Simulation summary

HSE run on benitoite-type TiBaSi3O9 finished: computed smallest valence-to-conduction band separation at the same k-point = 5.06 eV, computed SOC-corrected band gap = 5.04 eV
HSE run on manganese indium protactinium oxide (MnIn2PaO6) (R3) finished: computed smallest valence-to-conduction band separation at the same k-point = 0.20 eV
HSE run on YBO2Te (Cmc21) finished: computed smallest valence-to-conduction band separation at the same k-point = 2.70 eV, computed SOC-corrected band gap = 1.98 eV, computed lowest direct bandgap including spin-orbit interaction = 2.62 eV
r2SCAN+rVV10 run on MgAl14O30N2H6 (P-1) finished: computed smallest valence-to-conduction band separation at the same k-point = 1.45 eV
HSE run on sodium promethium hafnium sulfide (Na3Pm3HfS8) (R-3m) (remark: 4f levels left out) finished: computed smallest valence-to-conduction band separation at the same k-point = 2.73 eV, computed SOC-corrected band gap = 2.67 eV, computed lowest direct bandgap including spin-orbit interaction = 2.67 eV
HSE run on MgTeO4 (Pbcn) finished: computed smallest valence-to-conduction band separation at the same k-point = 3.91 eV, computed SOC-corrected band gap = 3.90 eV, computed lowest direct bandgap including spin-orbit interaction = 3.92 eV
HSE run on magnesium iron oxide (Mg2Fe7O12) (C2/c) finished: computed smallest valence-to-conduction band separation at the same k-point = 1.46 eV
HSE run on NbIO6 (R-3) finished: computed smallest valence-to-conduction band separation at the same k-point = 3.48 eV, crystal density = 5.20 g/cm3, ΔE vs. competing phases = 64 meV per atom